First-principles data

| formula | symmetry | case | method | Seebeck coefficient at 600 K and a carrier concentration of 1e+18 cm⁻³ [uV/K] | Seebeck coefficient at 600 K and a carrier concentration of 1e+19 cm⁻³ [uV/K] | Seebeck coefficient at 600 K and a carrier concentration of 1e+20 cm⁻³ [uV/K] |
|---|---|---|---|---|---|---|
| Ag$_{2}$InAlSe$_{4}$ | I$\bar{4}$, no. 82 | mobile electrons | HSE06 with spin–orbit coupling | -338 | -158 | -49 |